BaZrWO6 (P-31c), at 600 K by r2SCAN -> lattice thermal conductivity along the a axis within a single 100 nm grain 1.5 W/m·K, b-axis lattice thermal conductivity of a single 100 nm grain 1.5 W/m·K, lattice thermal conductivity κ_L of an individual 100 nm crystallite along the c axis 0.85 W/m·K